Computed values

[MACE-MPA-0 (machine-learned potential)] Ga6PNSb4 in C222: volume of the unit cell = 589.8 Å³, number of formula units Z = 2
[r2SCAN] MoGeSi in P4/nmm: volume of the unit cell = 85.26 Å³, number of atoms in the cell = 6, volume per atom = 14.21 Å³
[PBEsol] HfTaN2 in C2: volume of the unit cell (32 atoms) = 348.9 Å³
[r2SCAN] AgAl3 in Cmcm: volume of the unit cell = 261.3 Å³, number of atoms in the cell = 16, volume per atom = 16.33 Å³
[r2SCAN] Ti3CoPt2 in P4/mmm: volume of the unit cell = 88.44 Å³, number of atoms in the cell = 6
[PET-OMat-S (machine-learned potential)] BaSrTi2O6 in Fm-3m: volume of the unit cell (40 atoms) = 508.1 Å³
[r2SCAN] Ti5Ru4Ga in P4/mmm: volume of the unit cell = 146.1 Å³, number of atoms in the cell = 10
[PET-OMat-S (machine-learned potential)] Cu4InBi in P-6m2: volume of the unit cell (6 atoms) = 102.6 Å³